First-principles data

Compound & Symmetry & System & Method & Remark & Result & experiment \\
\hline
MnInSnCl5 & C2/c & - & r2SCAN+U+rVV10 & - & hull distance 107 meV/atom; density 3.21 g/cm^3; spin-orbit-corrected formation energy per atom -1.188 eV per atom & - \\
WNi2 & Immm & +1% biaxial strain in the (001) plane & SevenNet-0 (machine-learned potential) & - & E_strained − E_unstrained 3.044 meV/atom; mean in-plane stress σ_∥ (positive = tensile) 3.915 GPa & - \\
TaNiIr & C2/m & - & r2SCAN & - & E_form -0.51 eV per atom & - \\
LaYTaNbO8 & C2 & - & G0W0+BSE & doubtful & ground-state direct-exciton binding energy 1.091 eV; E_X (lowest bright state) 5.558 eV; refractive index at 589 nm including excitonic effects 2.136 & - \\
(1 0 1)-oriented Pt3Ga surface & I4/mcm & 11.2 Å film & PBEsol & - & DOS near E_F (about ±0.2 eV) 0.660 states/eV per atom & - \\
(1 0 0)-oriented Ti4MoN4 surface & I4/m & 9.9 Å film & r2SCAN & - & average nearest-neighbor distance 2.016 Å; slab thickness between the outermost nuclei 9.336 Å; shortest interatomic contact 1.924 Å & - \\
BaYMnS4 & P-1 & - & r2SCAN & - & theoretical electronic band gap 0.46 eV & - \\
TbBi2O4Br & P4/mmm & antisite Tb on the Bi sublattice (TbBi), in the growth that favours it most & r2SCAN with HSE06 band edges & further charges may be stable & formation energy with the Fermi level at midgap 0.15 eV & - \\
HgCd2SeS2 & Cmc21 & vanadium dopant on a Cd site & r2SCAN+rVV10 with HSE06 band edges & further charges may be stable & (2+/3+) defect level above the top of the valence band 0.10 eV; (2+/3+) defect level below the bottom of the conduction band 1.29 eV; (+/2+) defect level above the top of the valence band 0.27 eV; (+/2+) defect level below the bottom of the conduction band 1.12 eV & - \\
NbV14W & Cmmm & - & r2SCAN & - & stiffness coefficient c11 256 GPa; stiffness coefficient c12 95.4 GPa; stiffness coefficient c13 118 GPa; stiffness coefficient c22 235 GPa; stiffness coefficient c23 149 GPa; stiffness coefficient c33 211 GPa & - \\
bixbyite yttrium oxide & - & Si diffusing interstitially, neutral charge state & CCSD(T) embedded in RPA+ & this method missed its lab check & migration energy E_m for 3D transport 1.54 eV & - \\
C14H10O10 & P-1 & - & r2SCAN+rVV10 & - & hull distance 151 meV/atom; cohesion energy 5.32 eV per atom; density 1.90 g/cm^3 & - \\
rhombohedral aluminum carbide & - & - & PBEsol & - & min. optical phonon freq. at Γ (imag. as negative) 167.9 cm-1; orientationally averaged electronic relative permittivity ε_r,∞ 8.094; mean long-wavelength refractive index 2.845; refractive index difference n_e − n_o 0.241 & refractive index 2.7 (at 589 nm, single value) \\
Ag2HgSiTe4 & I-42m & - & r2SCAN & - & bulk modulus B 44 GPa & - \\
Cr5(PO4)4 & P-1 & - & r2SCAN+U & - & E_form -2.35 eV per atom & - \\
K2CaZrSe4 & P2/m & - & r2SCAN+rVV10 & - & rms atomic displacement of potassium per Cartesian direction at 0 K 0.061 Å; rms atomic displacement of calcium per Cartesian direction at 0 K 0.051 Å; rms atomic displacement of zirconium per Cartesian direction at 0 K 0.042 Å; rms atomic displacement of selenium per Cartesian direction at 0 K 0.043 Å & - \\